Simulation summary

As1 In4 N3 in P3m1 by PBEsol → cell volume V 144.5 Å³, number of formula units Z 1, volume per atom 18.06 Å³
O4 Ti1 Zr1 in I-4m2 by rigid-ion Morse (force field) → cell volume V (12 atoms) 155.0 Å³
Ca2 O2 Se2 Zr1 in I4/mmm by HSE06 → unit cell volume 268.0 Å³, number of atoms in the cell 14, volume per atom 19.14 Å³
γ-CuI in F-43m by HSEsol → unit cell volume (Z = 4) 215.1 Å³